anti-bixbyite magnesium nitride, N vacancy defect, at (0, 0, 0), Wyckoff 8a by HSE06 => charge-state transition level (3+/2+) referenced to the VBM 0.23 eV, charge-state transition level (3+/2+) under the CBM 2.52 eV, charge-state transition level (2+/+) referenced to the VBM 0.93 eV, charge-state transition level (2+/+) under the CBM 1.83 eV, charge-state transition level (+/0) referenced to the VBM 2.72 eV, charge-state transition level (+/0) under the CBM 0.03 eV